Simulation summary

| Formula | Symmetry | Functional | Remark | Result |
|---|---|---|---|---|
| monoclinic calcium platinum germanide CaPtGe | P2_1/c | DFT-PBEsol | - | volume of the unit cell (Z = 4) 242.0 Å³; volume per atom 20.17 Å³ |
| Hf2Ti2Ru | R-3m | SCAN+rVV10 | - | volume of the unit cell (hexagonal axes, Z = 3) 263.3 Å³ |
| tetragonal Mn2V2GeSi | P4mm | DFT-PBEsol | not the ground state | volume of the unit cell 75.97 Å³; number of formula units Z 1; volume per atom 12.66 Å³ |
| TlCdInBr6 | P312 | r²SCAN+rVV10 | - | volume of the unit cell (Z = 1) 302.9 Å³ |
| tetragonal Y2MnPt9 intermetallic | I4/mmm | PET-OMat-S (machine-learned potential) | not the ground state | volume of the unit cell 805.1 Å³; number of atoms in the cell 48; volume per atom 16.77 Å³ |
| orthorhombic TaTiPd4Zn2 intermetallic | Cmmm | PET-OMat-S (machine-learned potential) | - | volume of the unit cell (Z = 2) 242.5 Å³ |
| vacancy-ordered double perovskite K2SnBr6 | Fm-3m | SevenNet-0 (machine-learned potential) | - | volume of the unit cell (36 atoms) 1266 Å³ |
| trigonal magnesium zinc oxide MgZnO2 | P3m1 | DFT-PBE | - | volume of the unit cell (8 atoms) 98.29 Å³ |
| tetragonal Cd5S3Te2 | I-4m2 | DFT-PBEsol | - | volume of the unit cell 563.5 Å³; number of formula units Z 2 |
| tetragonal strontium platinum germanide SrPtGe3 | I4mm | DFT-PBEsol | - | volume of the unit cell 202.9 Å³; number of formula units Z 2 |
| monoclinic Pd4GeAs3 | Pm | DFT-r2SCAN | - | volume of the unit cell 135.8 Å³; number of atoms in the cell 8 |
| NdRh3B2 | P6/mmm | r²SCAN+rVV10 | - | volume of the unit cell 79.92 Å³; number of atoms in the cell 6; volume per atom 13.32 Å³ |
| monoclinic MgGe2HgTe4 | P2/m | PET-OMat-S (machine-learned potential) | - | volume of the unit cell 221.9 Å³; number of atoms in the cell 8 |
| rhombohedral LaFeO3 | R-3c | DFT-PBEsol | doubtful | volume of the unit cell (hexagonal axes) 335.3 Å³; number of atoms in the cell 30 |
| orthorhombic nickel nitride Ni2N | Pbcn | HSE03 | - | volume of the unit cell 111.3 Å³; number of formula units Z 4 |
| CdHgSe2 | R3m | DFT-PBEsol | - | volume of the unit cell (hexagonal axes) 342.4 Å³; number of formula units Z 3 |
| monoclinic Y2HfTiN2O4 | C2 | DFT-PBEsol | - | volume of the unit cell 242.3 Å³; number of atoms in the cell 20 |
| trigonal indium aluminum arsenide InAl3As4 | P3m1 | DFT-r2SCAN | - | volume of the unit cell (8 atoms) 193.5 Å³ |
| tetragonal TaPtCoAl intermetallic | P4mm | DFT (LDA) | - | volume of the unit cell 53.70 Å³; number of atoms in the cell 4; volume per atom 13.42 Å³ |
| tetragonal gallium scandium nitride GaScN2 | P-4m2 | DFT-r2SCAN | - | volume of the unit cell (4 atoms) 51.60 Å³ |
| Ba2MgPd4Sn3 | P-4m2 | DFT-r2SCAN | - | volume of the unit cell 242.8 Å³; number of atoms in the cell 10 |
| columbite CaNb2O6 | - | rev-vdW-DF2 | - | volume of the unit cell (36 atoms) 454.0 Å³; volume per atom 12.61 Å³ |
| B19 TiPt | Pmma | DFT-r2SCAN | - | volume of the unit cell 61.81 Å³; number of atoms in the cell 4 |
| In2TeSe | P4/mmm | DFT-PBEsol | - | volume of the unit cell 100.1 Å³; number of formula units Z 1 |